Mg2Cd3S3Se2 (Imm2) by DFT-r2SCAN → unit cell volume 511.5 Å³, number of formula units Z 2
ordered SrIn₀.₅Ga₁.₅O₄ (R-3m) by DFT-HSE06 → conventional cell volume (hexagonal axes) 549.8 Å³, number of atoms in the cell 42, volume per atom 13.09 Å³
ordered PtTe₀.₂₅Se₀.₇₅ (P3m1) by vdW-DF3-opt2 → cell volume V (8 atoms) 168.2 Å³
cubic perovskite NbSrO₃ by DFT-PBEsol → cell volume V 64.89 Å³, number of formula units Z 1
W₃VSe₈ (Pmm2) by r2SCAN+D3(BJ) → unit cell volume 244.1 Å³, number of formula units Z 1
Ag₂LiGe (Fm-3m) by DFT-PBEsol → unit cell volume (Z = 4) 250.1 Å³
Co₂MoP₃ (P-6m2) by DFT-r2SCAN → conventional cell volume 75.72 Å³, number of formula units Z 1
Ag₂MgSiTe₄ (Ama2) by SevenNet-0 (machine-learned potential) (remark: doubtful: it relaxed to a cell whose proportions differ from the given one's by over 8%) → cell volume (32 atoms) 1044 Å³
CuSr₃Ge₃ (C2/m) by DFT-r2SCAN → unit cell volume 738.4 Å³, number of formula units Z 4
NbTaCN (P3m1) by DFT-PBEsol → volume of the conventional unit cell 53.21 Å³, number of atoms in the cell 4
Rb3KZn2Pb2 (Pm) by DFT-PBEsol → unit cell volume 304.9 Å³, number of formula units Z 1, volume per atom 38.12 Å³
Ti3CO8 (P1) by DFT-PBEsol → volume of the unit cell (12 atoms) 231.2 Å³, volume per atom 19.27 Å³